First-principles data

Crystal	Space group	Theory	Bulk over shear modulus	Longitudinal sound speed [km/s]	Transverse sound speed [km/s]	Mean sound speed [km/s]	Debye temperature [K]	Minimum lattice thermal conductivity [W/(m K)]
CaF$_9$Fe$_3$	P2$_1$/m	r²SCAN+U	2.34	5.41	2.82	3.16	402	1.1
CoF$_4$Sn	P-1	r²SCAN+U	1.16	3.69	2.34	2.57	319	0.81